Li$_{3}$N$_{2}$H$_{4}$Br (Immm, orthorhombic) | r²SCAN | unit-cell volume 231.4 Å³ | number of atoms in the cell 20
Ag2PtO2 (Immm) | HSE06+D3 | unit-cell volume 134.9 Å³ | number of atoms in the cell 10
IrCo$_{5}$V$_{4}$Ti$_{2}$ (Imm2, orthorhombic) | r²SCAN | unit-cell volume (24 atoms) 307.3 Å³
Ga$_{2}$CaO$_{4}$ (Fd-3m, cubic) | PET-OMAD-S (machine-learned potential) | unit-cell volume 657.6 Å³ | number of formula units Z 8